r2SCAN gives La$_2$Pd$_4$CuAs$_3$ (P$\bar{4}$m2) an electrons per atom (filled shells, Cu 3d) of 9.8, a band centre from the Fermi level (filled shells, Cu 3d) of -2.63 eV, an electrons per atom (filled shells, As 4s) of 1.6, a band centre from the Fermi level (filled shells, As 4s) of -11.70 eV, an electrons per atom (filled shells, As 4p) of 3.7 and a band centre from the Fermi level (filled shells, As 4p) of -3.76 eV. HSE06 gives LiTlTe$_2$ (I$\bar{4}$2d) a calculated band gap of 1.46 eV. r2SCAN predicts that YScRh$_4$Ga$_2$ (P4/mmm) has a permittivity at 633 nm (ε1) of -5.3 and a permittivity at 633 nm (ε2) of 17. r2SCAN gives CaPt$_3$O$_6$ (C2/m) a density of 8.31 g/cm³, an energy above competing phases of 253 meV/atom and a cohesive energy of 4.61 eV/atom.